DFT results

V₂CrCu intermetallic (P4/mmm) / MS-B86bl / mean atomic volume: 12.4 Å^3/atom
CuNbO3Cl (P-1) / r²SCAN+U / mean Bader effective charge QB of Cu: 1.22 e / mean Bader effective charge QB of Nb: 2.79 e / mean Bader effective charge QB of O: -1.13 e / mean Bader effective charge QB of Cl: -0.61 e
Sc3Ag4Si4 (Immm) / r2SCAN meta-GGA / reflectance at a wavelength of 450 nm: 49 % / reflectance at a wavelength of 550 nm: 52 % / reflectance at a wavelength of 633 nm: 52 % / reflectance at a wavelength of 650 nm: 51 %
Fe2RhPt5 (Pbam) / r2SCAN meta-GGA / N(EF): 0.63 per eV per atom
calcium copper gallium germanide (Ca₂Cu₄GaGe₃) (P4̄m2) / r2SCAN meta-GGA / Ge 4s orbital occupancy per atom: 1.6 / barycentre of the filled part of the Ge 4s band referenced to the Fermi energy: -8.69 eV / Ge 4p orbital occupancy per atom: 3.5 / barycentre of the filled part of the Ge 4p band referenced to the Fermi energy: -2.93 eV
rubidium thallium telluride (Rb₂Tl₂Te₃) (C2/m) / r²SCAN+rVV10 / DOS at EF with SOC: 0.03 per eV per atom
Rh (001)–Sr-ended SrHfO₃ (101) interface / r²SCAN+rVV10 / vertical distance across the interface: 2.29 Å
C₉H₁₁ClFNPd (P1̄) / r²SCAN+rVV10 / ΔE_hull: 219 meV atom⁻¹ / cohesive energy: 4.62 eV/atom / density: 2.09 g cm⁻³
CdTe (001) contacted by Ni₂In₃ / r2SCAN meta-GGA / interface energy per unit area: 0.71 J m-2
Ag2BiPuSe4 (P2/m) / r2SCAN meta-GGA / mean atomic volume: 24.9 Å^3/atom
As2 Ga5 In1 P4 (P1) / r²SCAN+SOC (remark: doubtful: it includes the strain energy of another functional's geometry) / E_f: -0.47 eV/atom
CaSeO₄·2H₂O (C2/c) / r²SCAN+rVV10 / cV(298 K): 0.829 J/g·K